DFT results

According to PET-OMAD-S (machine-learned potential), ordered Ge$_{0.25}$Si$_{0.75}$O$_{2}$ (Pmmm) has a softest optical mode frequency at q = 0 (negative if unstable) of 175.8 cm^-1, an α$_{V}$/3 (300 K) of 4.425 ppm/°C, a Gruneisen gamma at 300 K of 1.150, a constant-pressure heat capacity at 300 K of 45.48 J/(mol K) and an absolute entropy at 298.15 K of 30.24 J/(mol K).
According to r²SCAN, Ag2 Pd2 Sr5 (Cmce) has an energy above the convex hull of 45 meV per atom, an energy of cohesion of 2.93 eV per atom, an electronic DOS g(E$_{F}$) of 0.54 per eV per atom, a bare electronic specific heat coefficient γ of 11.43 mJ/(mol K²) and a calculated density of 5.12 g/cm^3.
At the r2SCAN+U level, F5 Fe1 K2 (C2/m) shows a vibrational entropy S$_{vib}$ at T = 50 K of 20.8 J/(mol K), a vibrational entropy S$_{vib}$ at T = 100 K of 72.0 J/(mol K), a vibrational entropy S$_{vib}$ at T = 200 K of 162.4 J/(mol K), a vibrational entropy S$_{vib}$ at T = 298 K of 228.8 J/(mol K), a vibrational entropy S$_{vib}$ at T = 600 K of 359.2 J/(mol K) and a vibrational entropy S$_{vib}$ at T = 1000 K of 458.4 J/(mol K).
At the r²SCAN level, O3 Os1 Yb1 (Cmcm) shows an energy above the convex hull of 171 meV per atom, an energy of cohesion of 5.81 eV per atom, an electronic DOS g(E$_{F}$) of 1.01 per eV per atom, a bare electronic specific heat coefficient γ of 11.85 mJ/(mol K²), a calculated density of 12.13 g/cm^3 and a ΔE$_{f}$ with SOC of -2.093 eV per atom.
At the r²SCAN level, Cu3 Ga4 Se8 (P$\bar{4}$) shows an energy above the convex hull of 8 meV per atom, an energy of cohesion of 3.45 eV per atom, an electronic DOS g(E$_{F}$) of 0.46 per eV per atom, a bare electronic specific heat coefficient γ of 16.4 mJ/(mol K²) and a calculated density of 5.39 g/cm^3.
According to r2SCAN+rVV10, rock-salt neptunium monotelluride (NpTe) has an energy above the convex hull of 0.0 meV per atom, an energy of cohesion of 4.96 eV per atom, an electronic DOS g(E$_{F}$) of 0.80 per eV per atom, a bare electronic specific heat coefficient γ of 3.76 mJ/(mol K²), a calculated density of 9.82 g/cm^3 and a ΔE$_{f}$ with SOC of -1.140 eV per atom.
According to PBEsol+DMFT, Cd1 Co3 N1 (Pm$\bar{3}$m) has a coefficient of the T-linear term in the electronic heat capacity of 63.95 mJ/(mol K²).
At the PBEsol+DMFT level, Li2 Pd5 Sb1 (I4/mmm) shows a coefficient of the T-linear term in the electronic heat capacity of 7.568 mJ/(mol K²).
According to r²SCAN, Mg5 Pt4 Rh1 (P4/mmm) has an energy above the convex hull of 25 meV per atom, an energy of cohesion of 4.49 eV per atom, an electronic DOS g(E$_{F}$) of 0.30 per eV per atom, a bare electronic specific heat coefficient γ of 7.0 mJ/(mol K²), a calculated density of 10.94 g/cm^3 and a ΔE$_{f}$ with SOC of -0.786 eV per atom.
According to r²SCAN, Ag1 Al1 Au14 (P4/mmm) has an energy above the convex hull of 16 meV per atom, an energy of cohesion of 3.46 eV per atom, an electronic DOS g(E$_{F}$) of 0.32 per eV per atom, a bare electronic specific heat coefficient γ of 12.0 mJ/(mol K²), a calculated density of 17.33 g/cm^3 and a ΔE$_{f}$ with SOC of -0.068 eV per atom.
At the r²SCAN level, O4 Rh1 Ta1 (Cmmm) shows an energy above the convex hull of 53 meV per atom, an energy of cohesion of 6.27 eV per atom, an electronic DOS g(E$_{F}$) of 0.04 per eV per atom, a bare electronic specific heat coefficient γ of 0.54 mJ/(mol K²), a calculated density of 8.63 g/cm^3 and a ΔE$_{f}$ with SOC of -2.144 eV per atom.
According to r²SCAN, wurtzite beryllium telluride (BeTe) has a molar heat capacity at constant volume at 50 K of 12.2 J/(mol K), a molar heat capacity at constant volume at 100 K of 22.0 J/(mol K), a molar heat capacity at constant volume at 200 K of 34.8 J/(mol K), a molar heat capacity at constant volume at 298 K of 41.4 J/(mol K), a molar heat capacity at constant volume at 600 K of 47.4 J/(mol K) and a molar heat capacity at constant volume at 1000 K of 49.0 J/(mol K).
At the r²SCAN level, FePdGa2 (P4/mmm) shows an energy above the convex hull of 98 meV per atom, an energy of cohesion of 3.90 eV per atom, an electronic DOS g(E$_{F}$) of 0.31 per eV per atom, a bare electronic specific heat coefficient γ of 2.96 mJ/(mol K²) and a calculated density of 9.33 g/cm^3.
At the r²SCAN level, Hf1 Mn1 Ru1 Ta1 (P4mm) shows an energy above the convex hull of 91 meV per atom, an energy of cohesion of 6.37 eV per atom, an electronic DOS g(E$_{F}$) of 0.19 per eV per atom, a bare electronic specific heat coefficient γ of 1.76 mJ/(mol K²), a calculated density of 13.79 g/cm^3 and a ΔE$_{f}$ with SOC of -0.418 eV per atom.
According to r²SCAN, Ag1 S2 Sc1 (P$\bar{3}$m1) has a molar heat capacity at constant volume at 50 K of 30.0 J/(mol K), a molar heat capacity at constant volume at 100 K of 58.8 J/(mol K), a molar heat capacity at constant volume at 200 K of 84.8 J/(mol K), a molar heat capacity at constant volume at 298 K of 92.4 J/(mol K), a molar heat capacity at constant volume at 600 K of 98.0 J/(mol K) and a molar heat capacity at constant volume at 1000 K of 99.2 J/(mol K).
At the PBEsol+DMFT level, Co1 In4 (I4/mmm) shows a coefficient of the T-linear term in the electronic heat capacity of 13.950 mJ/(mol K²).
According to PBEsol+DMFT, Al1 Nb1 Zr1 (P4/nmm) has a coefficient of the T-linear term in the electronic heat capacity of 7.428 mJ/(mol K²).
At the r²SCAN level, Ag1 La1 Y4 (P4/mmm) shows an energy above the convex hull of 33 meV per atom, an energy of cohesion of 3.96 eV per atom, an electronic DOS g(E$_{F}$) of 0.84 per eV per atom, a bare electronic specific heat coefficient γ of 11.88 mJ/(mol K²) and a calculated density of 5.43 g/cm^3.
At the r²SCAN level, Cu1 Pt2 W1 (P4/mmm) shows an energy above the convex hull of 1 meV per atom, an energy of cohesion of 6.07 eV per atom, an electronic DOS g(E$_{F}$) of 0.46 per eV per atom, a bare electronic specific heat coefficient γ of 4.36 mJ/(mol K²), a calculated density of 18.42 g/cm^3 and a ΔE$_{f}$ with SOC of -0.250 eV per atom.
At the r²SCAN level, copper germanium sulphide (Cu2GeS3) (Imm2) shows a molar heat capacity at constant volume at 50 K of 39.0 J/(mol K), a molar heat capacity at constant volume at 100 K of 80.4 J/(mol K), a molar heat capacity at constant volume at 200 K of 121.8 J/(mol K), a molar heat capacity at constant volume at 298 K of 135.6 J/(mol K), a molar heat capacity at constant volume at 600 K of 145.8 J/(mol K) and a molar heat capacity at constant volume at 1000 K of 148.2 J/(mol K). Experimentally, Cu2GeS3 (high-temperature, F-43m) has a heat capacity of 151 J/(mol K) (300 K).
According to PBEsol, Hf3 O1 Zr1 (Pm$\bar{3}$m) has a softest optical mode frequency at q = 0 (negative if unstable) of 114.3 cm^-1, an α$_{V}$/3 (300 K) of 6.896 ppm/°C, a Gruneisen gamma at 300 K of 1.393, a constant-pressure heat capacity at 300 K of 116.80 J/(mol K) and an absolute entropy at 298.15 K of 171.70 J/(mol K).
At the r²SCAN level, Ga12 Hf3 Sc1 (P4mm) shows an energy above the convex hull of 4 meV per atom, an energy of cohesion of 4.01 eV per atom, an electronic DOS g(E$_{F}$) of 0.21 per eV per atom, a bare electronic specific heat coefficient γ of 7.8 mJ/(mol K²), a calculated density of 8.77 g/cm^3 and a ΔE$_{f}$ with SOC of -0.433 eV per atom.
According to PBEsol+DMFT, Ir1 Ru1 Sr4 (P4/mmm) has a coefficient of the T-linear term in the electronic heat capacity of 12.456 mJ/(mol K²).
At the r2SCAN, harmonic level, sodium bismuth disulfide (NaBiS2) (C2/c) shows an upper-to-lower edge frequency ratio of the lowest phonon band gap (r2SCAN, 1 if no gap) of 1, a phonon zero-point energy computed with the r2SCAN functional of 27.9 meV per atom and an entropy of lattice vibrations at 298 K at the r2SCAN level of 148.4 J/(mol K).